DFT results

Within r²SCAN, hexagonal delafossite YCuO2 (-4.5% biaxial strain parallel to (0001), zero out-of-plane strain) is found to have a conduction-band effective mass of 0.77 m_0.
Within r2SCAN+rVV10, C5H3ClN2O2 [P21/c] is found to have a conduction-band effective mass of 5.30 m_0.
Within HSE06 + SOC, Bi4GeSe7 [P-3m1] is found to have a conduction-band effective mass of 0.16 m_0.
BeZnSnPbAs4 [I-4] was studied in HSE12, where its conduction-band effective mass equals 0.16 m_0.
Cs3HgH5 [I4/mcm] was studied in r²SCAN, where its conduction-band effective mass equals 0.89 m_0.
Tl2TeCl6 [Fm-3m] was studied in r2SCAN+rVV10, where its conduction-band effective mass equals 0.54 m_0.
Within r²SCAN, Cm2(CN2)3 [C2/m] is found to have a conduction-band effective mass of 1.10 m_0.
K2Mo4O13 [P-1] was studied in r²SCAN, where its conduction-band effective mass equals 16.00 m_0.
NaNbO3 [P4mm] was studied in GLLB-SC (remark: doubtful), where its conduction-band effective mass equals 0.56 m_0.
MgMn2Br6 [C2/m] was studied in r2SCAN+U+rVV10, where its conduction-band effective mass equals 2.00 m_0.
CsTaOI3Br [P1] was studied in r2SCAN+D3(BJ), where its conduction-band effective mass equals 2.18 m_0.
Within r2SCAN+rVV10, TlNdMgCl6 [P-31c] is found to have a conduction-band effective mass of 2.00 m_0.
Within r²SCAN, NaLiH2 [R-3m] is found to have a conduction-band effective mass of 0.72 m_0.
Ca2CrF8 [P-1] was studied in r2SCAN+U, where its conduction-band effective mass equals 31.00 m_0.
NaCaVCl6 [P-31c] was studied in r2SCAN+U+rVV10, where its conduction-band effective mass equals 9.30 m_0.
InSH [Pm] was studied in r2SCAN+D3(BJ), where its conduction-band effective mass equals 0.33 m_0.
Within r²SCAN, CaPt4P6 [C2/c] is found to have a conduction-band effective mass of 0.36 m_0.
KLaO2 [P63/mmc] was studied in MVS, where its conduction-band effective mass equals 0.99 m_0.
MgSb2F12 [C2] was studied in r2SCAN+rVV10, where its conduction-band effective mass equals 0.77 m_0.
Within r2SCAN+rVV10, Ba2Ge2Te5 [Pna21] is found to have a conduction-band effective mass of 0.49 m_0.
Ca2NiPaO6 [C2/m] was studied in r2SCAN+U, where its conduction-band effective mass equals 5.20 m_0.
Mg2SnSiN4 [Cm] (periodic 1/1 multilayer) was studied in r²SCAN, where its conduction-band effective mass equals 0.26 m_0.
Within r2SCAN+U+rVV10, CsYFeCl6 [C2] is found to have a conduction-band effective mass of 26.00 m_0.
Within r2SCAN+rVV10, Rb2LaYS4 [P2/m] is found to have a conduction-band effective mass of 0.65 m_0.